DFT results

the cubic Mg2Ge(111)/tetragonal PdSe(100) interface was studied in r2SCAN+rVV10, where its work of separation equals 1.40 J/m², its shortest distance across equals 2.46 Å and its interface dipole equals -2.17 eV.
the tetragonal MgF2(110)/trigonal GeO2(10-10) interface, lattice match 3 was studied in r2SCAN+rVV10, where its work of separation equals 0.734 J/m², its shortest distance across equals 1.77 Å and its interface dipole equals 0.179 eV.
Within r2SCAN+rVV10, Fm-3m TaN(100) on Fm-3m CaO(100), fit 2 (remark: this method failed a lab check: work of separation) is found to have a work of separation of 0.765 J/m².
the hexagonal TaB2(10-11)/cubic Cu(110) interface, lattice match 4 was studied in r2SCAN+rVV10, where its work of separation equals 2.84 J/m², its shortest distance across equals 2.03 Å and its contact potential equals -0.0609 eV.
the cubic Ag(110)/orthorhombic Sb2Se3(101) interface, lattice match 4 was studied in r2SCAN+rVV10 (remark: this method failed a lab check: work of separation), where its work of separation equals 0.855 J/m².
Within r2SCAN+rVV10, the tetragonal CdZnTe2(112) [zincblende (110)]/hexagonal LiO(10-12) interface is found to have a work of separation of 0.76 J/m², a shortest distance across of 2.27 Å and an interface dipole of 0.62 eV.
Within r2SCAN+rVV10, the cubic RbF(100)/tetragonal CaHI(001) interface is found to have a work of separation of 0.175 J/m², a shortest distance across of 3.85 Å and an interface dipole of -0.470 eV.
Within r2SCAN+rVV10, the cubic ScRh3(111)/monoclinic Pt3Si(110) interface is found to have a work of separation of 4.45 J/m², a shortest distance across of 2.44 Å and a contact potential of -1.16 eV.
the cubic V3Ge(100)/cubic CdO(100) interface was studied in r2SCAN+rVV10 (remark: this method failed a lab check: work of separation), where its work of separation equals 2.80 J/m².
Within r2SCAN+rVV10, the hexagonal WN(10-10)/cubic AlP(110) interface (remark: this method failed a lab check: work of separation) is found to have a work of separation of 0.65 J/m².
P-3m1 MgBr2(0001) on P-4m2 InGaSb2(100) [zincblende (110)] was studied in r2SCAN+rVV10, where its work of separation equals 0.154 J/m², its shortest distance across equals 3.65 Å and its interface dipole equals -0.128 eV.
the BeO(10−10)/Ag(111) interface was studied in r2SCAN+rVV10 (remark: this method failed a lab check: a work of adhesion's change between two substrates), where its work of separation equals 0.570 J/m², its work of adhesion (at most twice the metal's surface energy) equals 0.569 J/m² and its contact angle equals 123 degrees.
Within r2SCAN+rVV10, the cubic ScPd3(111)/orthorhombic BaPdS2(110) interface (remark: this method failed a lab check: work of separation) is found to have a work of separation of 1.23 J/m².
P63/mmc Co(0001) on P63/mmc Ta4AlC3(0001) was studied in r2SCAN+rVV10, where its work of separation equals 5.10 J/m², its shortest distance across equals 2.51 Å and its contact potential equals 0.36 eV.
the orthorhombic PdSi(111)/cubic BP(110) interface was studied in r2SCAN+rVV10 (remark: this method failed a lab check: work of separation), where its work of separation equals 2.42 J/m².
Within r2SCAN+rVV10, the tetragonal HfSiS(001)/tetragonal Ta2Se(001) interface is found to have a work of separation of 0.576 J/m², a shortest distance across of 3.50 Å and a contact potential of 0.927 eV.
Within r2SCAN+rVV10, the tetragonal AlInP2(100) [zincblende (110)]/cubic RuSe2(100) interface is found to have a work of separation of 1.26 J/m², a shortest distance across of 2.42 Å and an interface dipole of 0.26 eV.
Within r2SCAN+rVV10, the tetragonal HfO2(001)/orthorhombic PdS2(001) interface is found to have a work of separation of 0.33 J/m², a shortest distance across of 2.95 Å and an interface dipole of 0.13 eV.
Within r2SCAN+rVV10, the orthorhombic Si2CN4(100)/orthorhombic FeP2(010) interface is found to have a work of separation of 1.25 J/m², a shortest distance across of 1.64 Å and an interface dipole of 0.69 eV.
R-3m PtCoO2(0001) on R-3m NaInS2(10-14) was studied in r2SCAN+rVV10 (remark: this method failed a lab check: work of separation), where its work of separation equals 2.59 J/m².
Within r2SCAN+rVV10, the orthorhombic Cu3Al(001)/tetragonal ZnSiAs2(110) interface (remark: this method failed a lab check: work of separation) is found to have a work of separation of 1.47 J/m².
Within r2SCAN+rVV10, the YAlO3(001)/RuAl(110) interface (remark: this method failed a lab check: a work of adhesion's change between two substrates) is found to have a work of separation of 1.77 J/m², a work of adhesion (at most twice the metal's surface energy) of 1.77 J/m² and a contact angle of 110 degrees.
the hexagonal BeO(10-10)/orthorhombic FeAs2(101) interface, lattice match 2 was studied in r2SCAN+rVV10, where its work of separation equals 0.503 J/m², its shortest distance across equals 2.43 Å and its interface dipole equals -0.400 eV.
Within r2SCAN+rVV10, the cubic Ba3SnO(110)/orthorhombic Ti3B4(001) interface is found to have a work of separation of 0.964 J/m², a shortest distance across of 2.70 Å and a contact potential of -2.13 eV.